KZn4(BO3)3 (space group P2/c)
functional: revPBE+D3
volume of the conventional unit cell: 434.2 Å³
number of formula units Z: 2

ZrNi4Si2 (space group P42/mnm)
functional: r2SCAN meta-GGA
volume of the unit cell: 174.6 Å³
number of formula units Z: 2

Hf2Zn3Al3 (space group Pmmm, #47)
functional: DFT (PBEsol)
unit cell volume: 128.3 Å³
number of formula units Z: 1

La2NiO3F2 (space group Cccm, #66)
functional: r²SCAN+U
unit cell volume: 425.6 Å³
number of atoms in the cell: 32
volume per atom: 13.30 Å³

ZrTi2CuGa2 (space group I4/mmm)
functional: DFT (PBEsol)
unit cell volume (Z = 4): 375.0 Å³

FrCuF3 (space group Pbcn, #60)
functional: r2SCAN meta-GGA
conventional cell volume (Z = 4): 383.8 Å³

GeBi2Se2Te2 (space group R-3m, #166)
functional: DFT-LDA
volume of the conventional unit cell (hexagonal axes): 571.2 Å³
number of atoms in the cell: 21
volume per atom: 27.20 Å³

Be2Zn3S2Se3 (space group R3m, #160)
functional: r2SCAN meta-GGA
unit cell volume (hexagonal axes, Z = 3): 579.1 Å³
volume per atom: 19.30 Å³

YNiAl3 (space group Pnma)
functional: r2SCAN meta-GGA
volume of the unit cell (Z = 4): 346.4 Å³

MgSn7Nb8O28 (space group C2, #5)
functional: HSE06 hybrid DFT
cell volume V (Z = 2): 1361 Å³
volume per atom: 15.47 Å³

Hf2WRu (space group P4/mmm, #123)
functional: SevenNet-l3i5 (machine-learned potential)
unit cell volume (Z = 1): 71.03 Å³

SiSnGe2O8 (space group Imm2, #44)
functional: PET-MAD-S 1.6 (machine-learned potential)
conventional cell volume: 230.9 Å³
number of formula units Z: 2

TlScF6 (space group R-3)
functional: r2SCAN meta-GGA
conventional cell volume (hexagonal axes): 360.8 Å³
number of formula units Z: 3

Zr3Se5 (space group P-1, #2)
functional: r²SCAN+rVV10
volume of the unit cell: 1544 Å³
number of formula units Z: 8

Sr2Al2O5 (space group Pbca, #61)
functional: r2SCAN meta-GGA
unit cell volume (72 atoms): 983.5 Å³

Ta6GaPb (space group Pm-3, #200)
functional: DFT (PBE)
unit cell volume: 148.1 Å³
number of atoms in the cell: 8

MoWN2 (space group P3m1, #156)
functional: PET-OMAD-S (machine-learned potential)
cell volume V: 158.1 Å³
number of formula units Z: 4
volume per atom: 9.884 Å³

bismuth oxytelluride (space group I4/mmm, #139)
functional: r2SCAN meta-GGA
unit cell volume (10 atoms): 203.5 Å³

K2AuGa (space group R3m, #160)
functional: rev-vdW-DF2
unit-cell volume (hexagonal axes, 12 atoms): 458.6 Å³

Ge5Si3 (space group P3m1)
functional: Tersoff (force field)
unit cell volume (16 atoms): 345.6 Å³

VMo3S6Se2 (space group Pm, #6)
functional: r²SCAN+D3(BJ)
cell volume V (12 atoms): 219.4 Å³

LiSrY2(BO3)3 (space group P321, #150)
functional: r2SCAN meta-GGA
unit cell volume: 589.4 Å³
number of formula units Z: 3

L12 Pt3Sn (space group Pm-3m, #221)
functional: r2SCAN meta-GGA
conventional cell volume (Z = 1): 65.28 Å³
volume per atom: 16.32 Å³

KMn(CO3)2 (space group P-1, #2)
functional: r²SCAN+U
unit-cell volume (Z = 1): 122.7 Å³